compound  symmetry  functional  result
GdSeO3Cl  Pnma  PBE+U  cell volume V (24 atoms) 479.0 Å³
SnWS2Se2  R3m  r2SCAN+D3(BJ)  cell volume V (hexagonal axes) 388.4 Å³; number of atoms in the cell 18
InZn2CdTe4  R3m  r2SCAN+rVV10  volume of the conventional unit cell (hexagonal axes, 48 atoms) 1452 Å³; volume per atom 30.25 Å³
Ag2GaAl  Pmm2  r2SCAN  conventional cell volume (4 atoms) 66.36 Å³
Au3Zr5  P4/mmm  r2SCAN  conventional cell volume 166.6 Å³; number of atoms in the cell 8
Y3O4Cl  Cmcm  r2SCAN  cell volume 542.7 Å³; number of atoms in the cell 32
Nb2B3  Imm2  r2SCAN-L  volume of the unit cell (Z = 2) 107.5 Å³
AgInSb  R3m  r2SCAN  volume of the unit cell (hexagonal axes, Z = 3) 215.2 Å³
BaBi2HfO6  R3  PBEsol  cell volume (hexagonal axes, Z = 3) 483.0 Å³; volume per atom 16.10 Å³
Ga3Ti12Ge  P-6m2  r2SCAN  unit cell volume 257.4 Å³; number of formula units Z 1; volume per atom 16.09 Å³
Be2CsBr3Cl2  C2  r2SCAN+rVV10  cell volume V (16 atoms) 435.8 Å³; volume per atom 27.24 Å³
Cs2Se5  P212121  r2SCAN+rVV10  conventional cell volume 971.9 Å³; number of atoms in the cell 28; volume per atom 34.71 Å³
La2BrCl2  C2/m  HSEsol  volume of the conventional unit cell (Z = 4) 629.4 Å³
Ba8Sb3AsBr4  R-3m  r2SCAN+rVV10  unit-cell volume (hexagonal axes, 48 atoms) 1956 Å³
Sr3HfSnO7  I4mm  SevenNet-l3i5 (machine-learned potential)  volume of the unit cell (24 atoms) 357.1 Å³; volume per atom 14.88 Å³
ZnPdPt  I4mm  r2SCAN-L  unit cell volume 88.32 Å³; number of formula units Z 2